r2SCAN+rVV10 predicts that Hg(SeH)Br [Cm] has a volume of the unit cell (8 atoms) of 199.0 Å³.

PBEsol predicts that LiYS2 [R-3m] has a volume of the unit cell (hexagonal axes) of 235.1 Å³, a number of formula units Z of 3 and a volume per atom of 19.59 Å³.